DFT results

At the MACE-MPA-0 (machine-learned potential) level, In2Au3P5 (R3m) shows a volume per atom of 23 Å^3/atom.